Computed values

Q: What does r²SCAN with HSE06 band edges give for C substituting for O (C_O) in monoclinic AuSbO3 (C2/m, No. 12) (Wyckoff 8j, x = 0.13, y = 0.19, z = 0.33, at equilibrium with the decomposition phases) (remark: further charges may be stable; The perfect crystal gains by a distortion that a defect or a carrier set off in another calculation, so it is probably unstable at 0 K, and these numbers are for the undistorted form)?
A: The formation energy with the Fermi level at midgap is 8.61 eV.

Task: estimate the CHGNet 0.3.0 (machine-learned potential) result for ScMnAsO (P4/nmm) (-0.5% biaxial strain in the (001) plane).
Answer: energy relative to the unstrained structure 0.525 meV per atom and average in-plane stress (tensile positive) -0.958 GPa

Task: estimate the rVV10 result for PtSSe (P3m1) (at 2 GPa).
Answer: average volume per atom 19.5 Å^3/atom

Q: What does r²SCAN+rVV10 give for orthorhombic GaAlCl4 (Pnna, No. 52)?
A: The electric field gradient Vzz at Ga is 0.57 ×10²¹ V/m², the electric field gradient asymmetry η at the gallium nucleus is 0.37, the Ga quadrupolar coupling constant CQ (absolute value) is 2.37 MHz, the highest ν_NQR(Ga) is 1.21 MHz, the electric field gradient Vzz at Al is -0.59 ×10²¹ V/m² and the electric field gradient asymmetry η at the aluminum nucleus is 0.35.

Q: What does r²SCAN+rVV10 give for monoclinic IrBr3 (C2/m, No. 12) (at a temperature of 600 K)?
A: The median vg (heat carriers, highest-κ direction) is 1.6 km/s and the median τ of heat-carrying phonons along the κ_max direction is 11 ps.

Task: estimate the HISS result for orthorhombic Fe3Se (Cmcm, No. 63).
Answer: calculated band gap Eg 0.00 eV

Task: estimate the DFT-r2SCAN result for hexagonal Ca3ZnAl3Si2 (P-62m, No. 189).
Answer: avg. Bader vol. (Ca) 13.6 Å³, avg. Bader vol. (Zn) 24.6 Å³, avg. Bader vol. (Al) 17.1 Å³ and avg. Bader vol. (Si) 33.4 Å³

Task: estimate the DFT-r2SCAN result for a configurationally random alloy of Sn0.619S0.381O2 (P4_2/mnm, No. 136) (remark: The cell didn't keep the structure that is given, since its atoms moved up to 1.0 Å from their sites, so its values are those of a distorted form; Its mixing energy is beyond any such alloy's, so the calculation probably failed).
Answer: average Sn–O bond length 2.12 angstrom and average S–O bond length 2.18 angstrom

Q: What does r²SCAN+rVV10 give for triclinic C24H24CuN6O14S2 (P-1, No. 2)?
A: The electric field gradient Vzz at Cu is 4.90 ×10²¹ V/m², the electric field gradient asymmetry η at the copper nucleus is 0.88, the Cu quadrupolar coupling constant CQ (absolute value) is 26.1 MHz, the highest ν_NQR(Cu) is 14.6 MHz, the electric field gradient Vzz at S is 17.0 ×10²¹ V/m² and the electric field gradient asymmetry η at the sulfur nucleus is 0.84.

Task: estimate the r²SCAN+rVV10 with HSE06 band edges result for Ga(010) on YAlO3(001) (orthorhombic perovskite structure).
Answer: n-type barrier height 3.36 eV

Task: estimate the r²SCAN+rVV10 result for monoclinic CoPt3Te8 (C2/m, No. 12).
Answer: lightness in the CIE L*a*b* color space 82, CIELAB red-green coordinate a* -2, b* value 2 and CIELAB chroma C* 3

Task: estimate the DFT-PBEsol result for BaRh2GeAs (I4mm) (-1.5% biaxial strain in the (001) plane) (remark: without LO-TO splitting).
Answer: highest optical phonon frequency at Γ 277 cm^-1

Q: What does DFT-r2SCAN give for monoclinic CuAu4Ge (C2/m, No. 12)?
A: The ⟨q_Bader⟩(Cu) is 0.39 e, the ⟨q_Bader⟩(Au) is -0.24 e and the ⟨q_Bader⟩(Ge) is 0.56 e.

Task: estimate the r²SCAN+rVV10 result for monoclinic La4Sb2N2S (C2/m, No. 12).
Answer: elastic shear modulus 23.7 GPa, Young's modulus 59.4 GPa, Poisson's coefficient ν 0.25, volumetric mass density 5.84 g/cc, incompressibility K 30.8 GPa and universal anisotropic index 4.4

Task: estimate the DFT-HSE06 result for tetragonal BaGaInS4 (P4/nbm, No. 125).
Answer: calculated lowest direct bandgap 3.835 eV

Task: estimate the HSE06 + spin-orbit coupling result for electrons in Sc2Zr8O19 (P-4m2).
Answer: S at carrier concentration 1e+18 cm⁻³ and T = 600 K -519 uV/K, S at carrier concentration 1e+19 cm⁻³ and T = 600 K -321 uV/K and S at carrier concentration 1e+20 cm⁻³ and T = 600 K -126 uV/K